Calculated properties

[r2SCAN meta-GGA] NdPaO4 [R-3m, No. 166]: volume of the unit cell (hexagonal axes, Z = 3) = 247.7 Å³, volume per atom = 13.76 Å³
[r2SCAN meta-GGA] Pd5Ge [C2/m, No. 12]: volume of the unit cell (12 atoms) = 179.1 Å³
[r2SCAN meta-GGA] CsCl-type MgRh: volume of the unit cell (2 atoms) = 29.45 Å³, volume per atom = 14.73 Å³
[GGA-PBEsol] TiSiC2 [P63mc]: volume of the unit cell (Z = 2) = 92.45 Å³